rhombohedral Sn₁₃Te₁₀S₃ (space group R3, no. 146), temperature: 300, bands: hse06, carriers: holes, doping: 19 by phonons at Γ and the response to a field (r2SCAN+rVV10) → AMSET input static dielectric constant ε0 169.4, polar phonon effective energy ħω_eff 16 meV